Within BEEF-vdW, Ba6Mg19Al4 [F-43m] is found to have a total magnetic moment of 0.00 μB per formula unit.
Within r2SCAN, NaLiMn2F7 [Imm2, no. 44] (remark: another spin order may be lower) is found to have a net moment per formula unit of 9.00 μB.
MnAlN2 [I-42d, no. 122] was studied in r2SCANh (remark: the magnetic order is undecided), where its magnetic moment equals 0.00 μB per formula unit.
Within B3LYP, Ca15Sn16RuO48 [R3, no. 146] is found to have a total spin moment of 0.00 μB per formula unit.
Within r2SCAN, Sr2FeO3S [P4/nmm, no. 129] is found to have a total spin moment of 3.96 μB per formula unit.
K2Ga2O(BO3)2 [P321, no. 150] was studied in HSE06, where its net moment per formula unit equals 0.00 μB.
Within r2SCAN+rVV10, CuCoP [P4/nmm] is found to have a total magnetic moment of 0.38 μB per formula unit.
Sc3Al2C2O2N [R-3m] was studied in r2SCAN, where its net magnetic moment equals 0.00 μB/formula unit.